Simulation summary

crystal & symmetry & case & method & calculated VBM–CBM gap [eV] \\
\hline
CsGeSbI₆ & P312, No. 149 & in the TlGeSbI₆ lattice & TPSSh & 2.8 \\
CdHg3STe3 & Amm2 & +2% biaxial strain in the (001) plane & r²SCAN+D3(BJ) & 0.0 \\